Na4Tm3ScTe8 (space group R-3m) by r2SCAN+rVV10 (remark: 4f levels left out) -> energy above hull (E_hull) 3 meV per atom, crystal density 5.79 g cm⁻³, SOC-corrected formation energy -1.494 eV per atom
LuNi3Si2 (space group P6/mmm), +1.5% biaxial strain in the (0001) plane, other dimensions held by DFT-PBEsol -> electronic DOS in a window of about ±0.2 eV centered on the Fermi energy 0.659 states/eV per atom, strain energy Es 6.017 meV per atom, half-trace of the in-plane stress tensor (compression negative) 5.202 GPa
Ni2MnIn (space group Fm-3m) by DFT (r2SCAN) -> N(EF) 0.83 per eV per atom
P2Se (space group P21/m), evaluated at temperature T = 600 K by r2SCAN+rVV10 -> median phonon MFP for thermal transport 18 nm, median vg (heat carriers) 2.5 km s⁻¹, median heat-carrier lifetime 6.0 ps
zinc blende InP (space group F-43m), substitutional zinc on the indium site adjacent to substitutional zinc on the indium site by hybrid DFT (HSE06) (remark: the host may rearrange around Zn_In–Zn_In(0)) -> μ_spin(q = 0) 0 Bohr magnetons
Ba2LuO3F (space group P4/nmm) by hybrid DFT (HSE06) -> calculated E_gap 4.8 eV
SnMo5O8 (space group P21/c) by hybrid DFT (HSE06) -> calculated minimum direct energy gap 0.52 eV
BaNiAu11 (space group C2/m) by DFT (r2SCAN) -> absolute value of the spin moment μS at the Ni site (SOC included) 0.56 Bohr magnetons
Co3Ni (space group P63/mmc) by DFT-PBEsol -> largest local moment 1.68 Bohr magnetons, μ_0M_s 1.54 T, absolute spin polarisation at the Fermi level 51 %, energy gain of the FM state over the most stable alternative spin configuration 94 meV per magnetic atom
La3Ag3Ga (space group C2/m) by DFT (r2SCAN) -> calculated E_gap 0.0 eV
Ba3Sc2Sb4 (space group C2/m) by r2SCAN+rVV10 -> Sc–Sb nearest-neighbor distance 2.76 Å, Ba–Sb nearest-neighbor distance 3.42 Å
KTl(BH4)2 (space group R-3m) by r2SCAN shifted to the HSE06 gap+SOC -> lowest photon energy with direct absorption coefficient α_dir ≥ 1 μm⁻¹ 5.24 eV, calculated absorption onset energy minus bandgap 0.15 eV, lowest photon energy with direct absorption coefficient α_dir ≥ 10 μm⁻¹ 5.53 eV, α at 589 nm (direct transitions only) 0.00 per μm, limiting efficiency of a 0.5-micrometre-thick solar cell based on the direct absorption spectrum 0.0 %